Simulation summary

Q: What does r2SCAN meta-GGA give for HfCoP (Pnma)?
A: The shear modulus is 131 GPa and the Young's modulus is 329 GPa.

Task: estimate the r²SCAN+rVV10 result for ZnBe$_2$Te$_3$ (Imm2).
Answer: shear modulus 36 GPa and Young's modulus 89 GPa

Q: What does r²SCAN+U give for NaYVWO6 (P21)?
A: The shear modulus is 78 GPa and the Young's modulus is 198 GPa.

Task: estimate the r2SCAN meta-GGA result for Ru$_2$Si (Pnma).
Answer: shear modulus 111 GPa and Young's modulus 294 GPa

Task: estimate the r2SCAN meta-GGA result for Sr$_3$CdPtO$_6$ (R$\bar{3}$c).
Answer: shear modulus 60.0 GPa, Young's modulus 154 GPa, Poisson's ratio 0.28, crystallographic density D$_x$ 7.07 g/cm3, hydrostatic bulk modulus 115 GPa and universal anisotropy index A^U 0.11

Task: estimate the r2SCAN meta-GGA result for pyrochlore Y2Ti2O7 (Fd-3m).
Answer: shear modulus 111 GPa and Young's modulus 281 GPa

Task: estimate the r2SCAN meta-GGA result for ZrMn4Ge6 (Fmm2).
Answer: shear modulus 51.4 GPa, Young's modulus 131 GPa, Poisson's ratio 0.27, crystallographic density D$_x$ 7.05 g/cm3, hydrostatic bulk modulus 96.8 GPa and universal anisotropy index A^U 0.36

Q: What does r2SCAN meta-GGA give for Cd$_3$ZnS$_4$ (P$\bar{4}$3m)?
A: The shear modulus is 20.4 GPa, the Young's modulus is 55.4 GPa, the Poisson's ratio is 0.36, the crystallographic density D$_x$ is 4.63 g/cm3, the hydrostatic bulk modulus is 64.4 GPa and the universal anisotropy index A^U is 1.1.

Q: What does r2SCAN meta-GGA give for La$_2$RhPtZn$_4$ (Amm2)?
A: The shear modulus is 22.7 GPa, the Young's modulus is 61.9 GPa, the Poisson's ratio is 0.37, the crystallographic density D$_x$ is 8.72 g/cm3, the hydrostatic bulk modulus is 70.8 GPa and the universal anisotropy index A^U is 7.7.

Q: What does r²SCAN+rVV10 give for HgZnSeS (R3m)?
A: The shear modulus is 20 GPa and the Young's modulus is 54 GPa.

Q: What does r2SCAN meta-GGA give for Mg$_{14}$TiCu (P$\bar{6}$m2)?
A: The shear modulus is 25.1 GPa, the Young's modulus is 63.5 GPa, the Poisson's ratio is 0.26, the crystallographic density D$_x$ is 2.22 g/cm3, the hydrostatic bulk modulus is 44.8 GPa and the universal anisotropy index A^U is 0.49.

Task: estimate the r2SCAN meta-GGA result for Ba$_2$NbO(PO$_4$)$_2$F (P2$_1$).
Answer: shear modulus 27.7 GPa, Young's modulus 69.5 GPa, Poisson's ratio 0.25, crystallographic density D$_x$ 4.27 g/cm3, hydrostatic bulk modulus 46.2 GPa and universal anisotropy index A^U 0.91

Task: estimate the r2SCAN meta-GGA result for Zr$_5$Zn$_4$In (P4/mmm).
Answer: shear modulus 41.9 GPa, Young's modulus 112 GPa, Poisson's ratio 0.33, crystallographic density D$_x$ 7.24 g/cm3, hydrostatic bulk modulus 110 GPa and universal anisotropy index A^U 2.8

Task: estimate the r²SCAN+U result for SnVO(PO$_4$) (P$\bar{1}$).
Answer: shear modulus 45 GPa and Young's modulus 113 GPa

Q: What does r²SCAN+U+rVV10 give for MnPtCl$_6$ (C2)?
A: The shear modulus is 10.0 GPa, the Young's modulus is 25.5 GPa, the Poisson's ratio is 0.28, the crystallographic density D$_x$ is 4.03 g/cm3, the hydrostatic bulk modulus is 17.9 GPa and the universal anisotropy index A^U is 1.7.

Q: What does r²SCAN+rVV10 give for Li$_4$ZnGa$_2$SnO$_8$ (P4$_3$2$_1$2)?
A: The shear modulus is 78 GPa and the Young's modulus is 197 GPa.

Q: What does r²SCAN+U give for CaCo$_3$O(PO$_4$)$_3$ (P2$_1$/m)?
A: The shear modulus is 36 GPa and the Young's modulus is 97 GPa.

Q: What does r²SCAN+rVV10 give for Ba$_4$Au$_2$Br (R$\bar{3}$m)?
A: The shear modulus is 6 GPa and the Young's modulus is 16 GPa.

Q: What does r2SCAN meta-GGA give for lithium hexathiohypodiphosphate (P$\bar{3}$m1)?
A: The shear modulus is 27.1 GPa, the Young's modulus is 65.6 GPa, the Poisson's ratio is 0.21, the crystallographic density D$_x$ is 2.21 g/cm3, the hydrostatic bulk modulus is 36.5 GPa and the universal anisotropy index A^U is 0.48.

Task: estimate the r²SCAN+rVV10 result for GaNb$_4$Te$_8$ (R3m).
Answer: shear modulus 28.6 GPa, Young's modulus 74.3 GPa, Poisson's ratio 0.30, crystallographic density D$_x$ 6.92 g/cm3, hydrostatic bulk modulus 61.9 GPa and universal anisotropy index A^U 0.28

Q: What does r²SCAN+rVV10 give for rubidium tetraperoxotantalate (I$\bar{4}$2m)?
A: The shear modulus is 18 GPa and the Young's modulus is 46 GPa.

Q: What does r²SCAN+U give for pyrochlore Hg$_2$Mn$_2$SF$_6$?
A: The shear modulus is 24.3 GPa, the Young's modulus is 66.9 GPa, the Poisson's ratio is 0.38, the crystallographic density D$_x$ is 6.54 g/cm3, the hydrostatic bulk modulus is 89.6 GPa and the universal anisotropy index A^U is 0.03.

Q: What does r2SCAN meta-GGA give for Sr$_3$In$_3$Ga$_2$ (Cmcm)?
A: The shear modulus is 27.8 GPa, the Young's modulus is 67.5 GPa, the Poisson's ratio is 0.21, the crystallographic density D$_x$ is 5.38 g/cm3, the hydrostatic bulk modulus is 39.3 GPa and the universal anisotropy index A^U is 0.19.

Q: What does r2SCAN meta-GGA give for BaRu$_4$B$_4$ (P4$_2$/n)?
A: The shear modulus is 89 GPa and the Young's modulus is 235 GPa.